DFT results

crystal, space group, functional, remark, result
P4O4S6, No. 114, r²SCAN+D4, -, total spin moment per formula unit 0.00 μB
Pb2FeBiO6, Fm-3m, LDA+U, another spin order may be lower, net magnetic moment 5.00 μB per formula unit
YTi2CoIr, No. 107, r²SCAN, -, total magnetic moment per formula unit 0.00 μB
GdBiZr6O16, No. 119, r²SCAN, the magnetic order is undecided, total magnetic moment per formula unit 7.00 μB
Mn3ZrF6, No. 166, r²SCAN+U, -, total spin moment 0.00 μB/formula unit
TiTa3C4, No. 139, r²SCAN, -, total spin moment 0.00 μB/formula unit
Sr2AlWO6, No. 225, r²SCAN, -, net magnetic moment 1.0 μB per formula unit
Na2MnI2Br2, No. 65, r²SCAN+U+rVV10, -, magnetic moment per formula unit 0.00 μB
AcBeGa, No. 194, r²SCAN, -, magnetic moment per formula unit 0.35 μB
Na4MnPu3S8, R-3m, r²SCAN, -, net magnetic moment 9.00 μB per formula unit
W3Co2Al, No. 11, r²SCAN, the magnetic order is undecided, net magnetic moment 1.84 μB/formula unit
ZnFe2(AsO3)2(OH)2, C2/m, r²SCAN+U, -, total spin moment per formula unit 0.00 μB
Fe2O(AsO4), No. 15, HSE, -, net moment 0.00 μB/formula unit
Cu3ZnFe8O16, P1, r²SCAN+U, -, total magnetic moment per formula unit 17.00 μB
RbSbF6, No. 148, r²SCAN+rVV10, -, net magnetic moment 0.00 μB per formula unit
Sn2Sb2Se5, No. 164, HSE06+D3, -, total spin moment 0.00 μB per formula unit
V5O11, No. 2, r²SCAN+U, -, net moment per formula unit 3.00 μB
RbBF4, No. 62, r²SCAN, -, net moment 0.00 μB/formula unit
RuSb4, No. 14, r²SCAN+rVV10, -, magnetic moment per formula unit 0.00 μB
ZnTaN2, No. 156, r²SCAN, -, total magnetic moment per formula unit 0.00 μB
Re4IrAl2, No. 139, r²SCAN, -, total magnetic moment per formula unit 0.00 μB
Rb3BiBr6, No. 84, r²SCAN+rVV10, -, total spin moment per formula unit 0.00 μB
K2CuFeCl6, No. 225, r²SCAN+U, -, total magnetic moment per formula unit 0.00 μB
Mg2Zn3SeS4, No. 119, r²SCAN+rVV10, -, magnetic moment 0.00 μB/formula unit
ScAl2CON, No. 166, r²SCAN, -, magnetic moment per formula unit 0.00 μB
NbVC2, No. 166, r²SCAN, -, magnetic moment 0.00 μB per formula unit
Cr3AsN, I4/mcm, GGA-PBE, -, magnetic moment per formula unit 0.62 μB
Na2HfO3, No. 15, r²SCAN, -, magnetic moment per formula unit 0.00 μB
MoO2F, No. 152, r²SCAN+rVV10, -, total magnetic moment 0.00 μB/formula unit
V2GeC, P63/mmc, LAK, -, magnetic moment 0.00 μB/formula unit
NiRh7Pd2, No. 5, GGA-PBEsol, -, magnetic moment per formula unit 0.5 μB
LiAg2Ge, No. 225, r²SCAN, -, total magnetic moment 0.00 μB/formula unit